Formula	Space group	Functional	Conventional cell volume [Å³]	Number of atoms in the cell
orthorhombic AuOBr	Cmme, no. 67	r²SCAN+D4	592.1	24